Simulation summary

Within PBEsol, β-cristobalite silicon dioxide (SiO2) in I-42d, no. 122 is found to have a Gruneisen gamma at room temperature of 0.437, a constant-pressure heat capacity at room temperature of 45.45 J/(mol K) and a 298.15 K entropy of 42.81 J/(mol K). In experiments on SiO2 (cristobalite), the standard entropy is 42.7 J/(mol K) (298 K). In experiments on SiO2 (tridymite), the heat capacity is 44.4 J/(mol K) (298 K). In experiments on SiO2 (α-quartz, P3121), the Grüneisen parameter is 0.67 (293 K).
β-YDS (Y2Si2O7) was studied in r2SCAN, where its Gruneisen gamma at room temperature equals 0.252, its constant-pressure heat capacity at room temperature equals 187.7 J/(mol K) and its 298.15 K entropy equals 181.5 J/(mol K).
Within PBEsol, InF3 in R-3c is found to have a Gruneisen gamma at room temperature of 0.511, a constant-pressure heat capacity at room temperature of 87.28 J/(mol K) and a 298.15 K entropy of 110.60 J/(mol K). Experimentally, it has a heat capacity of 92 J/(mol K) (298 K) and a standard entropy of 110 J/(mol K) (298 K).
indium(II) sulfide (InS) in Pnnm, no. 58 was studied in r2SCAN, where its Gruneisen gamma at room temperature equals 0.278, its constant-pressure heat capacity at room temperature equals 46.36 J/(mol K) and its 298.15 K entropy equals 69.32 J/(mol K). In experiments on it, the heat capacity is 48.1 J/(mol K) (298 K) and the standard entropy is 67 J/(mol K) (298.15 K).
Within PBEsol, TiSi2O6 in C2, no. 5 is found to have a Gruneisen gamma at room temperature of 0.431, a constant-pressure heat capacity at room temperature of 145.80 J/(mol K) and a 298.15 K entropy of 155.43 J/(mol K).
tetragonal lead titanium oxide (PbTiO3) was studied in r2SCAN, where its Gruneisen gamma at room temperature equals 0.042, its constant-pressure heat capacity at room temperature equals 100.65 J/(mol K) and its 298.15 K entropy equals 120.30 J/(mol K). Experiment gives it a heat capacity of 104.4 J/(mol K) (macedonite, 298.15 K) and a standard entropy of 111.9 J/(mol K) (macedonite, 298.15 K).